r²SCAN+D4 predicts that Pb2(VO)3(SeO3)5 [Pnma] has a site-resolved spin magnetic moment of V of 0.70 μB.